Calculated properties

With DFT-r2SCAN, we obtain for a F interstitial defect in G-type La2Si2O7 a binding energy of a single interstitial F atom of 0.68 eV, a relaxation volume of one F interstitial of 5.2 Å³ and a F-induced change in net cell magnetic moment (one atom added) of 1 μB.

Calculations on a F interstitial defect in miassite (Rh17S15) with DFT-r2SCAN yield a binding energy of a single interstitial F atom of 2.19 eV, a relaxation volume of one F interstitial of 4.8 Å³ and a F-induced change in net cell magnetic moment (one atom added) of 0.00 μB.